Computed values

Sr2Ni2Sn2N [C2/m] / r²SCAN / field gradient Vzz (Sr) 3.87 ×10²¹ V/m² / field gradient's asymmetry (Sr) 0.15 / quadrupole coupling size (Sr) 28.6 MHz / highest NQR line (Sr) 4.75 MHz / field gradient Vzz (Ni) 2.15 ×10²¹ V/m² / field gradient's asymmetry (Ni) 0.84